DFT results

[DFT-r2SCAN] SrCaGa4H4 (P-3m1): density ρ = 4.56 g cm⁻³, cohesive energy = 2.94 eV atom⁻¹, density of states at the Fermi energy = 0.04 per eV per atom
[DFT-r2SCAN] Y3PS3 (Pm-3m): density ρ = 3.83 g cm⁻³, ΔE vs. competing phases = 106 meV/atom, cohesive energy = 5.67 eV atom⁻¹
[DFT-r2SCAN] RuSb (#198): density ρ = 9.91 g cm⁻³, ΔE vs. competing phases = 295 meV/atom, cohesive energy = 4.34 eV atom⁻¹, density of states at the Fermi energy = 0.21 per eV per atom
[DFT-r2SCAN] RuOs9 (#160): density ρ = 21.52 g cm⁻³, ΔE vs. competing phases = 33 meV/atom, cohesive energy = 7.91 eV atom⁻¹, density of states at the Fermi energy = 0.64 per eV per atom
[DFT-r2SCAN] SrAu2Ge2 (I4/mmm): density ρ = 9.71 g cm⁻³, ΔE vs. competing phases = -7 meV/atom, cohesive energy = 3.79 eV atom⁻¹, density of states at the Fermi energy = 0.30 per eV per atom [observed: density 9.89 g/cm³ (ThCr2Si2 type, X-ray density, X-ray diffraction)]
[r2SCAN+rVV10] Ba2HfS4 (#139): density ρ = 5.06 g cm⁻³, cohesive energy = 5.61 eV atom⁻¹
[DFT-r2SCAN] BaPaRhIr (#59): density ρ = 10.39 g cm⁻³, cohesive energy = 5.92 eV atom⁻¹, density of states at the Fermi energy = 0.94 per eV per atom
[DFT-r2SCAN] CsBa3GeCl3 (#221): density ρ = 4.05 g cm⁻³, ΔE vs. competing phases = 19 meV/atom, cohesive energy = 3.71 eV atom⁻¹, density of states at the Fermi energy = 0.06 per eV per atom